First-principles data

According to BLYP, a (11-20)-oriented CoCuSi4 surface in R-3m (7.7 Å film) (remark: doubtful: it includes the strain energy of another functional's geometry) has a surface energy of 0.53 J m-2. According to r²SCAN+U, Na3MoF6 in P2_1/c has a mean atomic volume of 13.1 A^3/atom. At the GFN1-xTB (tight binding) level, zinc blende Sn0.5Ge0.5 (-1.5% biaxial strain in the (001) plane) shows a lowest Γ-point phonon frequency excluding acoustic modes (imaginary reported as negative) of 231.9 cm-1. At the r²SCAN+D3 level, GdSBr in P2_1/c shows a mean atomic volume of 26.2 A^3/atom.